r2SCAN+rVV10 run on CuC6O4N8H4 (P-1) finished: heat capacity at constant volume (50 K) = 64 J/(mol K), heat capacity at constant volume (100 K) = 136 J/(mol K), heat capacity at constant volume (200 K) = 216 J/(mol K), heat capacity at constant volume (298 K) = 278 J/(mol K), heat capacity at constant volume (600 K) = 409 J/(mol K), heat capacity at constant volume (1000 K) = 485 J/(mol K)
r2SCAN+U run on alpha-PbCl2-type F2Mn finished: heat capacity at constant volume (50 K) = 11.1 J/(mol K), heat capacity at constant volume (100 K) = 32.7 J/(mol K), heat capacity at constant volume (200 K) = 57.0 J/(mol K), heat capacity at constant volume (298 K) = 65.7 J/(mol K), heat capacity at constant volume (600 K) = 72.3 J/(mol K), heat capacity at constant volume (1000 K) = 73.8 J/(mol K) [lab value: F2Mn (P42/mnm): heat capacity 16.24 cal/(mol K) (298 K)]
r2SCAN+rVV10 run on Bi2In3S7 (Cmc21) finished: heat capacity at constant volume (50 K) = 112 J/(mol K), heat capacity at constant volume (100 K) = 200 J/(mol K), heat capacity at constant volume (200 K) = 265 J/(mol K), heat capacity at constant volume (298 K) = 283 J/(mol K), heat capacity at constant volume (600 K) = 295 J/(mol K), heat capacity at constant volume (1000 K) = 298 J/(mol K)
r2SCAN run on RuSe2 (Pa-3, No. 205) finished: heat capacity at constant volume (50 K) = 10.5 J/(mol K), heat capacity at constant volume (100 K) = 38.4 J/(mol K), heat capacity at constant volume (200 K) = 62.1 J/(mol K), heat capacity at constant volume (298 K) = 68.7 J/(mol K), heat capacity at constant volume (600 K) = 73.2 J/(mol K), heat capacity at constant volume (1000 K) = 74.1 J/(mol K) [lab value: heat capacity 72.2 J/(mol K) (pyrite type, 298 K)]